Computed values

Q: What does r²SCAN give for Ba3PdIn3Sn2 in P-62m?
A: The DOS at the Fermi level is 0.57 per eV per atom.

Task: estimate the r²SCAN result for Fe2CoRh8 in C2/m.
Answer: DOS at the Fermi level 0.99 per eV per atom

Q: What does r²SCAN give for Ca5AuSn4 in P4/mmm?
A: The DOS at the Fermi level is 0.37 per eV per atom.

Task: estimate the r²SCAN result for La2ZrFe9 in R-3m.
Answer: DOS at the Fermi level 0.79 per eV per atom

Task: estimate the r²SCAN result for CeCd2 in P6/mmm.
Answer: DOS at the Fermi level 0.62 per eV per atom

Q: What does r²SCAN give for Sr2LaAg3 in Cmmm?
A: The DOS at the Fermi level is 0.74 per eV per atom.

Task: estimate the r²SCAN result for YPd2Zn10 in Fmmm.
Answer: DOS at the Fermi level 0.42 per eV per atom

Task: estimate the r²SCAN result for MgIrIn4 in Pmma.
Answer: DOS at the Fermi level 0.30 per eV per atom

Task: estimate the r²SCAN result for Au5Al4 in Immm.
Answer: DOS at the Fermi level 0.22 per eV per atom

Task: estimate the r²SCAN result for Cr2Co3Ir3 in Amm2.
Answer: DOS at the Fermi level 0.83 per eV per atom

Q: What does r²SCAN give for Ca2Ni3PtSn4 in P-4m2?
A: The DOS at the Fermi level is 0.49 per eV per atom.

Task: estimate the r²SCAN result for Ba2MnPd3As4 in P-4m2.
Answer: DOS at the Fermi level 0.40 per eV per atom

Task: estimate the r²SCAN result for Heusler Ru2HfSn in Fm-3m.
Answer: DOS at the Fermi level 0.035 per eV per atom

Q: What does r²SCAN give for Cu2Ga3Al in P-4m2?
A: The DOS at the Fermi level is 0.29 per eV per atom.

Q: What does r²SCAN give for VCo2Ga3 in P4/mmm?
A: The DOS at the Fermi level is 0.32 per eV per atom.

Task: estimate the r²SCAN result for PdAuZn2 in P4/mmm.
Answer: DOS at the Fermi level 0.28 per eV per atom